| Crystal | Space group | System | lab value | Functional | Result |
|---|---|---|---|---|---|
| monticellite (CaMgSiO4) | Pnma | - | heat capacity = 29.45 cal/(mol K) (monticellite, 298 K) | a learned potential, quasi-harmonic to first order, at constant pressure, on a structure that the potential relaxed and DFT didn't | molar heat capacity C_p at room temperature using a machine-learning force field 121.8 J/(mol K) |
| Te2 Tl1 Y1 | R3̄m, no. 166 | - | - | PET-OMAD-S (machine-learned potential) | frequency of the lowest Γ-point optical mode (negative values denote imaginary frequencies) 45.01 1/cm; orientation-averaged linear thermal expansion coefficient α_L(300 K) 19.74 ppm/°C; CTE perpendicular to c at room temperature 25.56 ppm/°C; linear thermal expansion coefficient parallel to the c axis at room temperature 8.107 ppm/°C; macroscopic Grüneisen parameter at room temperature 1.681; C_p(300 K) 100.92 J/(mol K) |
| O1 Pb1 | Pmn2₁, no. 31 | - | O1 Pb1 (red, tetragonal, P4/nmm): heat capacity = 45.81 J/(mol K) (298 K) | r2SCAN+rVV10, harmonic, at constant volume | r2SCAN harmonic phonon heat capacity at 298 K 44.6 J/(mol K) |
| AlB2-type VB₂ | - | - | linear thermal expansion coefficient = 7.6 10⁻⁶/K, heat capacity = 48.6 J/(mol K) (hexagonal), standard entropy = 30.12 J/(mol K) (298.15 K) | DFT (PBEsol) | orientation-averaged linear thermal expansion coefficient α_L(300 K) 5.402 ppm/°C; macroscopic Grüneisen parameter at room temperature 1.470; C_p(300 K) 45.63 J/(mol K); S at 298.15 K 30.78 J/(mol K) |
| LiPtIn2 | Fm-3m | - | - | DFT (PBEsol) | frequency of the lowest Γ-point optical mode (negative values denote imaginary frequencies) 112.9 1/cm; orientation-averaged linear thermal expansion coefficient α_L(300 K) 16.22 ppm/°C; macroscopic Grüneisen parameter at room temperature 2.126; C_p(300 K) 97.48 J/(mol K); S at 298.15 K 154.12 J/(mol K) |
| ordered Cd₀.₅Mg₀.₅S | R3m, no. 160 | - | - | DFT (PBEsol) | frequency of the lowest Γ-point optical mode (negative values denote imaginary frequencies) 58.74 1/cm; orientation-averaged linear thermal expansion coefficient α_L(300 K) 4.372 ppm/°C; macroscopic Grüneisen parameter at room temperature 0.490; C_p(300 K) 45.22 J/(mol K); S at 298.15 K 61.64 J/(mol K) |
| Cs1 Pa1 Se3 | Pm3̄m, no. 221 | element: Cs | - | r2SCAN+rVV10, harmonic | upper edge divided by lower edge of the lowest-frequency gap in the r2SCAN phonon spectrum (set to 1 without a gap) 1.3; r2SCAN zero-point vibrational energy 18.6 meV/atom; S_vib(298 K, r2SCAN) 237.5 J/(mol K); r2SCAN octahedral tilt mode frequency (negative if imaginary) 29 1/cm; average vibrational frequency of Cs (r2SCAN) 55 1/cm; r²SCAN average force constant of cesium 24 N/m |
| ordered Mg₀.₅Zn₀.₅O | P4/mmm, no. 123 | - | - | PET-OMAD-S (machine-learned potential) | orientation-averaged linear thermal expansion coefficient α_L(300 K) 14.10 ppm/°C; macroscopic Grüneisen parameter at room temperature 2.089; C_p(300 K) 41.46 J/(mol K); S at 298.15 K 37.46 J/(mol K) |